PBEsol predicts that Ag4AlGa3Se4Te4 (space group #5) has a conventional cell volume of 862.6 Å³ and a number of formula units Z of 2.
PBE gives Na2KSe3 (space group #38) a conventional cell volume of 715.8 Å³ and a number of formula units Z of 4.
MACE-MPA-0 (machine-learned potential) gives Ba3NbO5 (space group Immm) a unit cell volume of 332.2 Å³ and a number of atoms in the cell of 18.
CHGNet 0.3.0 (machine-learned potential) gives TaVO5 (space group #11) a volume of the conventional unit cell (Z = 2) of 187.5 Å³.